| Crystal | Space group | Functional | Magnetic anisotropy constant [MJ/m³] | Magnetic anisotropy energy [meV per magnetic atom] |
|---|---|---|---|---|
| PdIrFe₂ | P4/mmm | r2SCAN + SOC | -4.31 | -0.73 |